Computed values

With LDA, we obtain for MnCoSi (space group Pnma) a unit cell volume of 130.4 Å³ and a number of atoms in the cell of 12.
With r2SCAN, we obtain for Te2Se (space group P63mc) a unit cell volume (6 atoms) of 191.6 Å³ and a volume per atom of 31.94 Å³.
With PBEsol+D3, we obtain for CO2 (space group P3121) a unit cell volume (Z = 3) of 64.03 Å³ and a volume per atom of 7.115 Å³.
Calculations on Cu4Ge2HI4Br (space group P-3m1) with HSE06+D3 yield a unit cell volume of 586.8 Å³, a number of atoms in the cell of 24 and a volume per atom of 24.45 Å³.
Calculations on IrTa7 (space group Pm-3) with HSE06 yield a unit-cell volume of 140.3 Å³, a number of formula units Z of 1 and a volume per atom of 17.54 Å³.
With PBEsol, at 300 K with vibrations, on the crystal relaxed again in that, we obtain for V2GeC (space group P63/mmc) a cell volume V of 93.20 Å³ and a number of formula units Z of 2.
Calculations on MoPt2-type Pt2W with PBEsol yield a volume of the unit cell of 89.82 Å³ and a number of atoms in the cell of 6.
Calculations on In4ZnAs4Se (space group R3m) with r2SCAN yield a conventional cell volume (hexagonal axes, 30 atoms) of 824.7 Å³.
Calculations on In2Cs (space group Imma) with r2SCAN yield a cell volume V of 439.6 Å³ and a number of formula units Z of 4.
With LDA, we obtain for TiPo (space group P63/mmc) a unit cell volume of 89.61 Å³, a number of formula units Z of 2 and a volume per atom of 22.40 Å³.
Calculations on IrRhPtBiO6 (space group P2/m) with r2SCAN yield a cell volume of 120.8 Å³, a number of atoms in the cell of 10 and a volume per atom of 12.08 Å³.
Calculations on CuAgInPd (space group P4mm) with HSE06 yield a cell volume of 66.46 Å³ and a number of formula units Z of 1.
With PBEsol, we obtain for AlP (space group Pa-3) a volume of the conventional unit cell (Z = 8) of 298.3 Å³ and a volume per atom of 18.64 Å³.
Calculations on CuHf2As (space group P21/m) with r2SCAN+rVV10 yield a unit cell volume of 137.6 Å³, a number of atoms in the cell of 8 and a volume per atom of 17.20 Å³.
Calculations on MgCu2 (space group Fd-3m) with vdW-DF yield a volume of the conventional unit cell of 363.5 Å³ and a number of formula units Z of 8.
With MACE-MPA-0 (machine-learned potential), we obtain for In3AlN2As2 (space group P3m1) a conventional cell volume of 164.8 Å³, a number of formula units Z of 1 and a volume per atom of 20.60 Å³.